Computed values

r²SCAN gives Pd<sub>3</sub>Ba<sub>2</sub> in #166 (at the lattice parameters of Ba<sub>2</sub>Au<sub>3</sub>) a theoretical energy band gap of 0.00 eV.
r2SCAN+rVV10 predicts that C<sub>20</sub>H<sub>13</sub>Cl<sub>2</sub>N<sub>3</sub> in #2 has a theoretical energy band gap of 3.19 eV.
r2SCAN+rVV10 gives Cd<sub>3</sub>N<sub>2</sub> in #206 (NSP calculation) a theoretical energy band gap of 0.00 eV.
r2SCAN+rVV10 gives HfCeNa<sub>2</sub>Te<sub>4</sub> in #10 a theoretical energy band gap of 0.00 eV.